Computed values

Formula	Space group	Case	Method	Remark	Result
tetragonal PaUO4	P4/mmm	-	r2SCAN+U	-	magnitude of the Pa spin magnetic moment with spin-orbit coupling 0.32 Bohr magnetons; magnitude of the U spin magnetic moment with spin-orbit coupling 2.00 Bohr magnetons; net spin magnetic moment including spin–orbit interaction 2.77 μB per formula unit
Sr2TeSe2	I4/mmm	at 4 GPa	PBEsol	-	calculated Eg (direct) 1.397 eV
tetragonal Mn3Zn	P4/mmm	-	r2SCAN + spin-orbit coupling	-	zinc orbital moment m_orb for S ∥ c -0.002 Bohr magnetons; orbital moment μL of Zn for spins parallel to the a axis -0.001 Bohr magnetons
GaF3(01-12) deposited on CuInSe2(101)	-	-	r2SCAN+rVV10	-	separation work 0.536 J m-2; d_min (film–substrate) 2.21 Å; interface dipole barrier 1.89 eV
trigonal MgCd2Zn3Se6	P3m1	-	r2SCAN+D3(BJ)-ATM	-	CBM effective mass 0.13 m₀
tetragonal Y2Rh5InGe2	P4/mbm	-	r2SCAN	-	ratio of absorption cross-section to particle volume for a small sphere suspended in water at wavelengths of 400 to 700 nm 18 μm²/μm³; ratio of absorption cross-section to particle volume for a small sphere suspended in water at wavelengths of 700 to 1350 nm 4.7 μm²/μm³
cubic MgCd3Te4	P-43m	Li_Mg defect	DD-RSH-CAM	further charges may be stable	transition level (-/+) above Ev 0.28 eV; transition level (-/+) below Ec 2.18 eV
tetragonal Ca6VO8	I4/mmm	-	r2SCAN+U	-	⟨μ_spin(V)⟩ including induced moments 1 Bohr magnetons
monoclinic Ag3ZrF7	Cm	-	r2SCANh	-	average volume per atom 14.7 Å^3/atom
alpha-alumina	-	(Ca_Al–Ca_Al) defect complex	HSE06	the host may rearrange around Ca_Al–Ca_Al(+2)	binding energy Eb (Ca_Al[+] + Ca_Al[+] → (Ca_Al-Ca_Al)[2+], positive if bound) 0.66 eV
tetragonal Ca4GeS5	I4	-	r2SCAN	-	second-order elastic constant C16 -12.3 GPa
orthorhombic calcium titanate (CaTiO3)	Pca21	-	DD-r2SCANH	-	DD-r2SCANH minimum direct gap minus fundamental gap 0.03 eV